* O9 P2 Th2 [Cmce, orthorhombic]: DFT (r2SCAN) mean Bader charge (Th) 2.91 e, mean Bader charge (P) 3.89 e, mean Bader charge (O) -1.51 e
* C₅H₃Br₂Cl₂HgN [P2₁/c, monoclinic]: r²SCAN+rVV10 mean Bader charge (Hg) 0.75 e, mean Bader charge (C) 0.28 e, mean Bader charge (N) -1.30 e, mean Bader charge (H) 0.12 e, mean Bader charge (Br) -0.40 e, mean Bader charge (Cl) -0.21 e
* Ca2 Hf1 P4 Y1 [P2/m, monoclinic]: DFT (r2SCAN) mean Bader charge (Ca) 1.43 e, mean Bader charge (Y) 1.83 e, mean Bader charge (Hf) 1.98 e, mean Bader charge (P) -1.67 e
* BaAu2SnSe4 [I222]: r²SCAN+rVV10 mean Bader charge (Ba) 1.53 e, mean Bader charge (Au) -0.05 e, mean Bader charge (Sn) 1.26 e, mean Bader charge (Se) -0.67 e
* Cu1 Mo12 O48 Zn11 [P1, triclinic]: r²SCAN+U mean Bader charge (Cu) 1.32 e, mean Bader charge (Zn) 1.47 e, mean Bader charge (Mo) 2.79 e, mean Bader charge (O) -1.06 e
* Y3IrI3 [P21/m]: r²SCAN+rVV10 mean Bader charge (Y) 1.67 e, mean Bader charge (Ir) -2.67 e, mean Bader charge (I) -0.78 e
* As1 Li1 Mn1 [P4/nmm, tetragonal]: DFT (r2SCAN) mean Bader charge (Li) 0.87 e, mean Bader charge (Mn) 0.84 e, mean Bader charge (As) -1.71 e
* SrYAgTeSe2 [Cmcm]: r²SCAN+rVV10 mean Bader charge (Ag) 0.00 e, mean Bader charge (Sr) 1.52 e, mean Bader charge (Y) 1.93 e, mean Bader charge (Te) -1.02 e, mean Bader charge (Se) -1.22 e
* Au3 Ga4 La2 Zn1 [P4̄m2, tetragonal]: DFT (r2SCAN) mean Bader charge (La) 1.62 e, mean Bader charge (Au) -1.27 e, mean Bader charge (Zn) -0.09 e, mean Bader charge (Ga) 0.16 e
* Al3 Au1 Ba2 Zn4 [P4̄m2, tetragonal]: DFT (r2SCAN) mean Bader charge (Ba) 1.21 e, mean Bader charge (Au) -0.93 e, mean Bader charge (Zn) -0.63 e, mean Bader charge (Al) 0.34 e
* Ca8Rh2Ag [Cm]: DFT (r2SCAN) mean Bader charge (Ca) 1.12 e, mean Bader charge (Rh) -3.36 e, mean Bader charge (Ag) -2.24 e
* RbTiP2O7 [P21/c]: r²SCAN+U mean Bader charge (Rb) 0.90 e, mean Bader charge (Ti) 2.18 e, mean Bader charge (P) 3.88 e, mean Bader charge (O) -1.55 e
* Pt1 Sc2 Si2 [Immm, orthorhombic]: DFT (r2SCAN) mean Bader charge (Sc) 1.54 e, mean Bader charge (Pt) -2.02 e, mean Bader charge (Si) -0.53 e
* Ag1 La2 Sn4 Zn3 [P4̄m2, tetragonal]: DFT (r2SCAN) mean Bader charge (La) 1.51 e, mean Bader charge (Ag) -0.48 e, mean Bader charge (Zn) -0.13 e, mean Bader charge (Sn) -0.54 e
* Ir2 Sn1 Ti1 [I4/mmm, tetragonal]: DFT (r2SCAN) mean Bader charge (Ir) -1.13 e, mean Bader charge (Ti) 1.54 e, mean Bader charge (Sn) 0.72 e
* Ca2Au3InGe4 [P-4m2]: DFT (r2SCAN) mean Bader charge (Ca) 1.46 e, mean Bader charge (Au) -0.97 e, mean Bader charge (In) 0.47 e, mean Bader charge (Ge) -0.12 e